cubic HfCo2Ga [No. 225], -3% strain applied along the [111] axis by HSE12 (remark: doubtful) => lowest optical-branch frequency at the BZ center (negative for an imaginary mode) 160.7 cm-1
rhombohedral ordered CdS0.2Se0.6Te0.2 [No. 160], P = 4 GPa by PET-OMAD-S (machine-learned potential) => lowest optical-branch frequency at the BZ center (negative for an imaginary mode) 13.16 cm-1